Simulation summary

r2SCAN run on Y2Hf4In3N3 (C2/c, No. 15) finished: nearest neighbours (Hf–N) = 2.22 Å, nearest neighbours (Y–N) = 2.46 Å, nearest neighbours (In–In) = 3.02 Å
r2SCAN run on NiAu2Sn4 (C2/m) finished: nearest neighbours (Ni–Sn) = 2.61 Å, nearest neighbours (Au–Sn) = 2.77 Å
r2SCAN+rVV10 run on AgCdInSe3 (Cm, No. 8) finished: nearest neighbours (In–Se) = 2.55 Å, nearest neighbours (Ag–Se) = 2.61 Å, nearest neighbours (Cd–Se) = 2.61 Å
r2SCAN run on Zr6TiGa2 (P-62m, No. 189) finished: nearest neighbours (Zr–Ti) = 2.73 Å, nearest neighbours (Zr–Ga) = 2.81 Å
r2SCAN run on CaAg2GaAl (Imm2) finished: nearest neighbours (Ag–Ga) = 2.53 Å, nearest neighbours (Ga–Al) = 2.63 Å, nearest neighbours (Ca–Ga) = 3.26 Å
r2SCAN run on Sr2GaSn6 (Amm2, No. 38) finished: nearest neighbours (Ga–Sn) = 2.62 Å, nearest neighbours (Sn–Sn) = 2.86 Å, nearest neighbours (Sr–Sn) = 3.44 Å
r2SCAN run on VRhIr (Cmcm, No. 63) finished: nearest neighbours (V–Rh) = 2.61 Å, nearest neighbours (V–Ir) = 2.66 Å
r2SCAN+rVV10 run on C10H18I2O4Sn (C2/c, No. 15) finished: nearest neighbours (H–C) = 1.09 Å, nearest neighbours (C–O) = 1.23 Å, nearest neighbours (Sn–C) = 2.15 Å, nearest neighbours (Sn–I) = 2.84 Å
r2SCAN run on SrAl3Ge (I4mm, No. 107) finished: nearest neighbours (Al–Ge) = 2.62 Å, nearest neighbours (Al–Al) = 2.63 Å, nearest neighbours (Sr–Ge) = 3.38 Å
r2SCAN+rVV10 run on Co2TiSe3 (P21/m) finished: nearest neighbours (Co–Co) = 2.33 Å, nearest neighbours (Co–Se) = 2.39 Å, nearest neighbours (Ti–Se) = 2.48 Å
r2SCAN run on SrAg6O4 (Pnna, No. 52) finished: nearest neighbours (Ag–O) = 2.07 Å, nearest neighbours (Sr–O) = 2.45 Å
r2SCAN run on CoPt4 (I4/m, No. 87) finished: nearest neighbours (Pt–Pt) = 2.72 Å, nearest neighbours (Co–Pt) = 2.73 Å
r2SCAN+rVV10 run on tetragonal CsAuI3 perovskite (I4/mmm, No. 139) finished: nearest neighbours (Au–I) = 2.62 Å, nearest neighbours (Cs–I) = 4.13 Å
r2SCAN run on YAgSn (P-62m, No. 189) finished: nearest neighbours (Ag–Sn) = 2.84 Å, nearest neighbours (Y–Sn) = 3.14 Å
r2SCAN run on CsCaAlF6 (Imma, No. 74) finished: nearest neighbours (Al–F) = 1.80 Å, nearest neighbours (Ca–F) = 2.21 Å, nearest neighbours (Cs–F) = 3.01 Å
r2SCAN run on Sc4HfP5 (Immm, No. 71) finished: nearest neighbours (Hf–P) = 2.63 Å, nearest neighbours (Sc–P) = 2.64 Å